Simulation summary

We ran r²SCAN on NbFe2B4 (Immm) and found that its D_calc is 6.77 g/cc, its signed distance to the hull of all other phases (positive above) is 33 meV/atom, its E_coh is 6.24 eV/atom and its density of states at the Fermi level is 0.32 per eV per atom.

We ran r²SCAN+rVV10 on amorphous Si29Ge8Se63 (remark: a learned potential made the glass) and found that its material density is 3.383 g/cc, its modulus of elasticity in tension is 12.732 GPa, its average atomic coordination is 2.717, its bond length (mean) is 2.331 Å and its E_form is -0.348 eV/atom.

When Lu2InSi2 (P4/mbm) is calculated with r²SCAN, the D_calc is 8.57 g/cc, the signed distance to the hull of all other phases (positive above) is 29 meV/atom, the E_coh is 4.73 eV/atom and the density of states at the Fermi level is 0.31 per eV per atom.

When Rb6SbTe5O11F7 (P-1) is calculated with r²SCAN+rVV10, the D_calc is 4.55 g/cc, the signed distance to the hull of all other phases (positive above) is 9 meV/atom and the E_coh is 3.86 eV/atom.

When amorphous Sb24Se39S21Te16 is calculated with r²SCAN+rVV10, the material density is 4.847 g/cc and the bond length (mean) is 2.574 Å.

We ran r²SCANh on Be4HfN4 (P-3m1) and found that its D_calc is 5.89 g/cc and its signed distance to the hull of all other phases (positive above) is 251 meV/atom.

We ran GGA-PBEsol on Hf2TiPt2AuZn3 (Cmcm) and found that its D_calc is 13.30 g/cc, its signed distance to the hull of all other phases (positive above) is 39 meV/atom and its density of states at the Fermi level is 0.53 per eV per atom.

When La4Ir2Br (R-3m) is calculated with r²SCAN+rVV10, the D_calc is 7.66 g/cc, the signed distance to the hull of all other phases (positive above) is 27 meV/atom, the E_coh is 5.83 eV/atom and the density of states at the Fermi level is 0.59 per eV per atom.

We ran r²SCAN on ScAlB3 (Cmcm) and found that its D_calc is 3.50 g/cc, its signed distance to the hull of all other phases (positive above) is 30 meV/atom, its E_coh is 5.83 eV/atom and its density of states at the Fermi level is 0.21 per eV per atom.

When Zr3Os3BeSi2 (P-62m) is calculated with r²SCAN, the D_calc is 11.03 g/cc, the signed distance to the hull of all other phases (positive above) is -53 meV/atom, the E_coh is 6.91 eV/atom and the density of states at the Fermi level is 0.19 per eV per atom.

We ran r²SCAN on orthorhombic SrPbO3 (Pnma) and found that its D_calc is 7.71 g/cc, its signed distance to the hull of all other phases (positive above) is -23 meV/atom and its E_coh is 4.56 eV/atom. Experiment gives it a density of 7.79 g/cm³ (orthorhombic distorted perovskite).

We ran r²SCAN on Ca2Ag2IrO6 (C2/m) and found that its D_calc is 5.45 g/cc.

When Sr2MgPt4In3 (P-4m2) is calculated with r²SCAN, the D_calc is 9.52 g/cc.

We ran r²SCAN on TmZnSn2 (P4/nmm) and found that its D_calc is 8.69 g/cc, its signed distance to the hull of all other phases (positive above) is 33 meV/atom and its density of states at the Fermi level is 0.39 per eV per atom.

When amorphous 79.5SiO2–7.2Al2O3–7.2P2O5–6Y2O3 (mol%) is calculated with r²SCAN+rVV10 (remark: a learned potential made the glass), the material density is 2.61 g/cc.

When MgZnBeO3 (Cc) is calculated with r²SCAN, the D_calc is 4.17 g/cc, the signed distance to the hull of all other phases (positive above) is 57 meV/atom and the E_coh is 5.06 eV/atom.

When Mg5Mo4Re2O24 (P-1) is calculated with r²SCAN, the D_calc is 3.11 g/cc, the signed distance to the hull of all other phases (positive above) is 53 meV/atom and the E_coh is 5.57 eV/atom.

When CuSn3As5 (P1) is calculated with r²SCAN+rVV10, the D_calc is 5.68 g/cc, the signed distance to the hull of all other phases (positive above) is 30 meV/atom, the E_coh is 3.37 eV/atom and the density of states at the Fermi level is 0.04 per eV per atom.

We ran r²SCAN+rVV10 on amorphous Hf52Si32Sr16 oxide (remark: a learned potential made the glass) and found that its material density is 6.15 g/cc.

When amorphous Mo70Ge30 is calculated with r²SCAN (remark: a learned potential made the glass; some cells are partly ordered), the material density is 9.38 g/cc.

When Cd3Al2S5Se (R3) is calculated with HSE, the D_calc is 3.809 g/cc, the average nearest-neighbour interatomic distance is 2.371 Å, the cell parameter a is 7.075 Å, the unit-cell edge length c is 19.02 Å and the average of the 4 shortest interatomic distances from the Cd site is 2.567 Å.

When CsNbO2F2 (Pc) is calculated with GGA-PBEsol, the D_calc is 4.88 g/cc and the signed distance to the hull of all other phases (positive above) is -2 meV/atom.

We ran r²SCAN+rVV10 on amorphous Si0.67Al0.33O0.485N0.9 (remark: a learned potential made the glass) and found that its material density is 3.00 g/cc.

When tetragonal germanium monophosphide is calculated with r²SCAN, the D_calc is 4.81 g/cc, the signed distance to the hull of all other phases (positive above) is 102 meV/atom, the E_coh is 3.55 eV/atom and the density of states at the Fermi level is 0.20 per eV per atom. When GeP (I4mm) is measured, the density is 4.9 g/cm³ (tetragonal high-pressure phase (distorted NaCl), quenched, X-ray density).

We ran r²SCAN on CsFeMoO5 (Cmc21) and found that its D_calc is 3.37 g/cc and its E_coh is 5.17 eV/atom.

When A15 elemental chromium is calculated with r²SCAN, the D_calc is 7.54 g/cc, the signed distance to the hull of all other phases (positive above) is 355 meV/atom, the E_coh is 3.13 eV/atom and the density of states at the Fermi level is 0.46 per eV per atom. Experimentally, it has a density of 7.152 g/cm³ (Cr3Si type). Experimentally, Cr (Im-3m) has a cohesive energy of 396.6 kJ/mol (298 K).

When amorphous 43.8Al2O3–35.9HfO2–12.5La2O3–7.8SrO (mol%) is calculated with r²SCAN+rVV10 (remark: a learned potential made the glass), the material density is 5.435 g/cc, the modulus of elasticity in tension is 116.805 GPa, the mean cation coordination number is 5.440, the bond length (mean) is 2.079 Å and the E_form is -3.449 eV/atom.

We ran r²SCAN+rVV10 on amorphous 60.6SnO2–29Ga2O3–10.3ZnO (mol%) (remark: a learned potential made the glass) and found that its material density is 6.06 g/cc.

When Rb2FeAl3 (Pmma) is calculated with r²SCAN, the D_calc is 2.43 g/cc, the signed distance to the hull of all other phases (positive above) is 134 meV/atom, the E_coh is 2.84 eV/atom and the density of states at the Fermi level is 0.48 per eV per atom.

When Sc2VN3 (C2/m) is calculated with r²SCAN, the D_calc is 4.84 g/cc, the signed distance to the hull of all other phases (positive above) is 54 meV/atom, the E_coh is 6.37 eV/atom and the density of states at the Fermi level is 0.18 per eV per atom.

We ran r²SCAN+U on FeScRuO5 (C2/m) and found that its D_calc is 4.58 g/cc and its signed distance to the hull of all other phases (positive above) is 102 meV/atom.

We ran r²SCAN on FeIrAl2 (Fm-3m) and found that its D_calc is 9.86 g/cc, its signed distance to the hull of all other phases (positive above) is 40 meV/atom and its density of states at the Fermi level is 0.57 per eV per atom.